Computed values

Al$_{3}$Pt$_{2}$ (space group P-3m1) by r2SCAN+rVV10 => unit-cell volume (5 atoms) 79.15 Å³, volume per atom 15.83 Å³